First-principles data

compound & symmetry & theory & remark & result \\
\hline
MoO$_{3}$ & Pna2$_{1}$ & r²SCAN & signs depend on the cell's orientation & ions' part of the Pockels coefficient (r33) 31.1 pm/V; ions' part of the Pockels coefficient (r13) 2.54 pm/V; ions' part of the Pockels coefficient (r23) -1.92 pm/V; ions' part of the Pockels coefficient (r42) 0.00 pm/V; ions' part of the Pockels coefficient (r51) -0.09 pm/V \\
Ca$_{2}$W$_{3}$O$_{8}$ & Cm & r2SCAN and r2SCAN+U & signs depend on the cell's orientation & ions' part of the Pockels coefficient (r53) 1.00 pm/V; ions' part of the Pockels coefficient (r31) 1.35 pm/V; ions' part of the Pockels coefficient (r33) 2.32 pm/V; ions' part of the Pockels coefficient (r51) -1.01 pm/V; ions' part of the Pockels coefficient (r42) -0.14 pm/V; ions' part of the Pockels coefficient (r11) 1.17 pm/V \\